First-principles data

ZnSc2O4 (Fd-3m)
functional: r2SCAN
distance to the next valence band: 0.00 eV

FeGe$_{2}$Y (R-3m), neutral Y vacancy, calculated in a cell of 32 atoms
functional: N12
remark: not the ground state
density of states within about 0.4 eV of the Fermi level: 0.885 states/eV per atom
spin polarisation near the Fermi level: -31.54 %
largest spin moment on one atom: 1.681 μB

Na2NpTeO7 (Ama2)
functional: r2SCAN
volume: 13.3 Å³/atom

AgLa$_{2}$NaSe$_{4}$ (P2/m)
functional: r²SCAN+rVV10 shifted to the HSE06 gap
computed onset above band gap: 0.46 eV
onset of direct absorption at 10 per μm: 3.17 eV
direct absorption at 589 nm: 0.00 per μm
efficiency of an ideal solar cell 0.5 μm thick by direct absorption: 4.9 %

silicon diselenide (P2$_{1}$/c), T/K = 600
functional: r²SCAN+rVV10
lattice thermal conductivity within one 100 nm grain (a): 0.42 W/(m K)
lattice thermal conductivity within one 100 nm grain (b): 1.2 W/(m K)
lattice thermal conductivity within one 100 nm grain (c): 1.7 W/(m K)

PdScSn (P-62m)
functional: r2SCAN
resistivity times mean free path along worst axis: 22.8 ×10⁻¹⁶ Ω m²

Nb3AsTe3 (P63/m)
functional: r2SCAN
elastic constant (C11): 122 GPa
elastic constant (C12): 39.1 GPa
elastic constant (C13): 49.3 GPa
elastic constant (C33): 128 GPa
elastic constant (C44): 62.6 GPa

Ni$_{4}$Pu (C2/m)
functional: r2SCAN
electrons per atom (filled shells, Pu 6d): 3.1
band centre from the Fermi level (filled shells, Pu 6d): -3.19 eV
electrons per atom (filled shells, Pu 5f): 5.2
band centre from the Fermi level (filled shells, Pu 5f): -1.52 eV
electrons per atom (filled shells, Ni 3d): 8.8
band centre from the Fermi level (filled shells, Ni 3d): -2.06 eV

Ni$_{21}$P$_{6}$Sb$_{2}$ (Fm-3m)
functional: r2SCAN
mean Bader charge (Ni): 0.08 e
mean Bader charge (Sb): 0.36 e
mean Bader charge (P): -0.41 e

Hf$_{3}$Si$_{4}$Ta$_{4}$Ti (Amm2), under biaxial strain of +2% in the (001) plane
functional: HSE06
volume: 17.3 Å³/atom

CrSnO(BO3) (Pnma)
functional: r²SCAN+U
rms displacement along one axis at 298 K (Cr): 0.061 Å
rms displacement along one axis at 298 K (Sn): 0.077 Å
rms displacement along one axis at 298 K (B): 0.072 Å
rms displacement along one axis at 298 K (O): 0.079 Å

Ba2SrBiO6 (P21/c)
functional: r2SCAN
remark: without LO-TO splitting
highest zone-center phonon frequency: 602 cm-1

ClGaSe (P2$_{1}$/m)
functional: SevenNet-0+D3(BJ) (machine-learned potential)
remark: doubtful: it relaxed to a cell whose proportions differ from the given one's by over 8%
formation energy: -0.92 eV/atom

AuCl$_{6}$Cs$_{2}$Mn (I4/mmm)
functional: r²SCAN+U+rVV10
sizes of spin moments (with spin-orbit coupling, Mn): 4.25 μB
sizes of spin moments (with spin-orbit coupling, Au): 0.36 μB
net spin moment (with spin-orbit coupling): 4.01 μB per formula unit

MoNbSe$_{8}$TaW (Pm)
functional: r²SCAN+D3(BJ)
formation energy: -0.81 eV/atom

BiIrMnO$_{6}$ (P4$_{2}$nm), T/K = 300
functional: r²SCAN+U
frequency below which heat is carried (50%): 64 cm-1
frequency below which heat is carried (90%): 181 cm-1